1. pyrochlore lutetium titanate (space group Fd-3m): r2SCAN meta-GGA conventional cell volume 999.7 Å³, number of formula units Z 8
2. titanium dioxide-B: SevenNet-l3i5 (machine-learned potential) conventional cell volume 293.5 Å³, number of formula units Z 8
3. AuAg2 (space group Immm): r2SCAN meta-GGA conventional cell volume (Z = 2) 104.2 Å³
4. orthorhombic CsFe<sub>3</sub>F<sub>10</sub> (space group Pma2): PBE+U conventional cell volume (28 atoms) 392.6 Å³, volume per atom 14.02 Å³
5. orthorhombic Na<sub>2</sub>PtAs<sub>2</sub> (space group Cmcm): r2SCAN meta-GGA conventional cell volume (20 atoms) 448.8 Å³
6. rhombohedral Mn<sub>3</sub>SeO<sub>6</sub> (space group R3): GGA-PBEsol conventional cell volume (hexagonal axes, Z = 3) 320.7 Å³
7. monoclinic Li<sub>4</sub>CdN<sub>2</sub> (space group C2/m): GGA-PBEsol (remark: doubtful: it relaxed to a cell whose proportions differ from the given one's by over 8%) conventional cell volume 152.6 Å³, number of atoms in the cell 14
8. rhombohedral In<sub>5</sub>NP<sub>4</sub> (space group R3m): GGA-PBEsol conventional cell volume (hexagonal axes) 699.4 Å³, number of formula units Z 3
9. wurtzite ZnTe (space group P63mc): GGA-PBEsol conventional cell volume 111.8 Å³, number of formula units Z 2
10. Ba2UTe4 (space group Pbam): r2SCAN+rVV10 conventional cell volume (14 atoms) 562.4 Å³, volume per atom 40.17 Å³
11. monoclinic TlGeSbSe<sub>3</sub> (space group P2<sub>1</sub>/m): r2SCAN+rVV10 conventional cell volume 329.3 Å³, number of atoms in the cell 12
12. monoclinic AlGaSe<sub>3</sub> (space group Cc): r2SCAN+SOC conventional cell volume (Z = 4) 560.3 Å³